Calculated properties

## Ti3Ni2Ga3 (space group P-62m)
DFT (r2SCAN) results
elastic modulus c11: 241 GPa
elastic modulus c12: 101 GPa
elastic modulus c13: 110 GPa
elastic modulus c33: 185 GPa
elastic modulus c44: 97.0 GPa

## ScHfCu6 (space group Pmm2)
DFT (r2SCAN) results
elastic modulus c44: 48.2 GPa
elastic modulus c55: 25.5 GPa
elastic modulus c66: 39.6 GPa

## Bi₂Mg₂Ba (space group P3̄m1)
r²SCAN+rVV10 results
elastic modulus c11: 70.4 GPa
elastic modulus c12: 20.6 GPa
elastic modulus c13: 20.7 GPa
elastic modulus c33: 66.5 GPa
elastic modulus c44: 27.7 GPa
elastic modulus c14: 7.6 GPa

## IrY₃I₃ (space group P2₁/m)
r²SCAN+rVV10 results
elastic modulus c46: -1.4 GPa

## Sc₂MnS₄ (space group C2/m)
DFT (r2SCAN) results
elastic modulus c44: 44.4 GPa
elastic modulus c55: 43.4 GPa
elastic modulus c66: 23.2 GPa
elastic modulus c15: -0.5 GPa
elastic modulus c25: -0.2 GPa
elastic modulus c35: -2.5 GPa

## ZnAu₂MgCa (space group I4̄m2)
DFT (r2SCAN) results
elastic modulus c11: 73.9 GPa
elastic modulus c12: 62.8 GPa
elastic modulus c13: 62.7 GPa
elastic modulus c33: 123 GPa
elastic modulus c44: 23.1 GPa
elastic modulus c66: 28.4 GPa

## PtSc₃C (space group Imma)
DFT (r2SCAN) results
elastic modulus c44: 48.2 GPa
elastic modulus c55: 55.9 GPa
elastic modulus c66: 55.6 GPa

## Sr₈BaAs₆ (space group R3̄)
r²SCAN+rVV10 results
elastic modulus c15: 7.5 GPa